DFT results

We ran DFT-r2SCAN on monoclinic Ag1 Ir1 La2 [P21/m] and found that its bare conduction-electron plasma energy E_p is 3.50 eV, its minimum Drude plasma frequency over polarization directions is 3.06 eV, its lowest plasmon energy ħω_pl is 11.45 eV, its solar absorptance at zero transmittance is 44 %, its luminous transmittance T_lum for a 10 nm thin film is 26 % and its width of the hyperbolic frequency range is 0.00 eV.
When orthorhombic Cu1 Te3 Y4 [Cmmm] is calculated with r2SCAN+rVV10, the bare conduction-electron plasma energy E_p is 2.67 eV, the minimum Drude plasma frequency over polarization directions is 2.32 eV, the lowest plasmon energy ħω_pl is 15.36 eV, the solar absorptance at zero transmittance is 58 %, the luminous transmittance T_lum for a 10 nm thin film is 59 % and the width of the hyperbolic frequency range is 0.00 eV.
When tetragonal Au3 Cu4 Ge1 [P4/mmm] is calculated with DFT-r2SCAN, the bare conduction-electron plasma energy E_p is 7.13 eV, the minimum Drude plasma frequency over polarization directions is 6.93 eV, the −Re(ε)/Im(ε) at a wavelength of 633 nm is 1.4, the solar absorptance at zero transmittance is 23 %, the luminous transmittance T_lum for a 10 nm thin film is 34 % and the width of the hyperbolic frequency range is 0.00 eV.
We ran DFT-r2SCAN on LaYPdZn [Amm2] and found that its bare conduction-electron plasma energy E_p is 3.46 eV, its minimum Drude plasma frequency over polarization directions is 3.03 eV, its lowest plasmon energy ħω_pl is 11.92 eV, its −Re(ε)/Im(ε) at a wavelength of 633 nm is 0.63, its solar absorptance at zero transmittance is 39 % and its luminous transmittance T_lum for a 10 nm thin film is 38 %.
We ran DFT-r2SCAN on monoclinic Co1 Cu1 La2 Zn1 [P21/m] and found that its bare conduction-electron plasma energy E_p is 2.84 eV, its minimum Drude plasma frequency over polarization directions is 2.24 eV, its lowest plasmon energy ħω_pl is 11.92 eV, its −Re(ε)/Im(ε) at a wavelength of 633 nm is 0.22, its solar absorptance at zero transmittance is 37 % and its luminous transmittance T_lum for a 10 nm thin film is 21 %.
We ran DFT-r2SCAN on Hf4InC2Se [P-6m2] and found that its bare conduction-electron plasma energy E_p is 3.22 eV, its minimum Drude plasma frequency over polarization directions is 2.00 eV, its lowest plasmon energy ħω_pl is 19.24 eV, its solar absorptance at zero transmittance is 48 %, its luminous transmittance T_lum for a 10 nm thin film is 29 % and its width of the hyperbolic frequency range is 0.00 eV.
When orthorhombic Ir1 Pt1 Ru1 Ti1 [Pmmm] is calculated with DFT-r2SCAN, the bare conduction-electron plasma energy E_p is 5.84 eV, the minimum Drude plasma frequency over polarization directions is 5.03 eV, the lowest plasmon energy ħω_pl is 12.28 eV, the solar absorptance at zero transmittance is 36 %, the luminous transmittance T_lum for a 10 nm thin film is 8 % and the width of the hyperbolic frequency range is 0.00 eV.
We ran DFT-r2SCAN on hexagonal In1 Ni1 Th1 [P-62m] and found that its bare conduction-electron plasma energy E_p is 2.84 eV, its minimum Drude plasma frequency over polarization directions is 2.40 eV, its lowest plasmon energy ħω_pl is 13.65 eV, its −Re(ε)/Im(ε) at a wavelength of 633 nm is 0.00, its solar absorptance at zero transmittance is 41 % and its luminous transmittance T_lum for a 10 nm thin film is 18 %.
When rhombohedral Co3 Ni3 S8 [R-3m] is calculated with DFT-r2SCAN, the bare conduction-electron plasma energy E_p is 2.98 eV, the lowest plasmon energy ħω_pl is 22.33 eV, the solar absorptance at zero transmittance is 49 %, the luminous transmittance T_lum for a 10 nm thin film is 24 %, the width of the hyperbolic frequency range is 0.00 eV and the average imaginary part of the interband relative permittivity (800–2500 nm) is 21.
We ran DFT-r2SCAN on tetragonal Au4 Ga3 Sr2 Zn1 [P-4m2] and found that its bare conduction-electron plasma energy E_p is 5.04 eV, its minimum Drude plasma frequency over polarization directions is 4.41 eV, its lowest plasmon energy ħω_pl is 11.50 eV, its −Re(ε)/Im(ε) at a wavelength of 633 nm is 0.53, its solar absorptance at zero transmittance is 31 % and its luminous transmittance T_lum for a 10 nm thin film is 24 %.
We ran r2SCAN+rVV10 on cubic Ca6 N1 Se1 Sn2 [Fm-3m] and found that its bare conduction-electron plasma energy E_p is 2.55 eV, its lowest plasmon energy ħω_pl is 5.88 eV, its solar absorptance at zero transmittance is 68 %, its luminous transmittance T_lum for a 10 nm thin film is 39 % and its average imaginary part of the interband relative permittivity (800–2500 nm) is 3.1.
When trigonal Ag1 Al5 [P-3m1] is calculated with DFT-r2SCAN, the bare conduction-electron plasma energy E_p is 8.74 eV, the minimum Drude plasma frequency over polarization directions is 7.73 eV, the lowest plasmon energy ħω_pl is 15.49 eV, the −Re(ε)/Im(ε) at a wavelength of 633 nm is 1.2, the solar absorptance at zero transmittance is 13 % and the luminous transmittance T_lum for a 10 nm thin film is 9 %.